Calculated properties

Task: estimate the HSE06+D3 result for rhombohedral Ge3As2Se6 (R-3m).
Answer: cell volume V (hexagonal axes) 704.6 Å³ and number of atoms in the cell 33

Q: What does r2SCAN give for Ca3ScAlSb4 (P-4m2)?
A: The unit-cell volume is 315.9 Å³, the number of atoms in the cell is 9 and the volume per atom is 35.10 Å³.

Q: What does MACE-MPA-0 (machine-learned potential) give for orthorhombic aluminium niobate (Cmmm)?
A: The cell volume V is 128.3 Å³ and the number of formula units Z is 2.

Task: estimate the r2SCAN result for La6PSb5 (C2/m).
Answer: volume of the unit cell 816.0 Å³ and number of formula units Z 2

Task: estimate the AM05 result for tetragonal CuRh2Pt (I4/mmm).
Answer: cell volume V (8 atoms) 106.4 Å³ and volume per atom 13.30 Å³

Task: estimate the r2SCAN+rVV10 result for tetragonal Ca5Bi3O (I4/mcm).
Answer: cell volume 1012 Å³ and number of atoms in the cell 36

Q: What does r2SCAN give for rhombohedral BaPb2 (R-3m)?
A: The volume of the conventional unit cell (hexagonal axes) is 367.5 Å³ and the number of atoms in the cell is 9.

Q: What does HSE06 give for tetragonal Mg3ZnO4 (I4/mmm)?
A: The cell volume V is 150.4 Å³ and the number of atoms in the cell is 16.

Task: estimate the r2SCAN result for cubic ZrNi4Sn (F-43m).
Answer: volume of the conventional unit cell 324.2 Å³ and number of atoms in the cell 24

Task: estimate the r2SCAN result for cubic Ru6CoCu (Pm-3).
Answer: volume of the conventional unit cell 106.9 Å³ and number of formula units Z 1

Q: What does PBEsol give for tetragonal VWCo2Sb2 (P-4m2)?
A: The cell volume (6 atoms) is 98.65 Å³.

Q: What does PET-MAD-S 1.6 (machine-learned potential) give for L12 Pt3Pb (Pm-3m)?
A: The unit cell volume is 69.36 Å³ and the number of formula units Z is 1.

Task: estimate the r2SCAN result for orthorhombic Ba3Rh3Cu2IrSn6 (F222).
Answer: unit cell volume (Z = 4) 1465 Å³ and volume per atom 24.42 Å³

Q: What does PBEsol give for Be2Zn4Se2TeS3 (Cm)?
A: The unit cell volume (24 atoms) is 474.9 Å³.

Task: estimate the SevenNet-0 (machine-learned potential) result for Si2GeC (P63mc) (remark: doubtful: it relaxed to a cell whose proportions differ from the given one's by over 8%).
Answer: volume of the unit cell 118.1 Å³ and number of formula units Z 2

Q: What does r2SCAN+rVV10 give for monoclinic RbCu2TcBr8 (C2/m)?
A: The cell volume V (Z = 2) is 703.7 Å³ and the volume per atom is 29.32 Å³.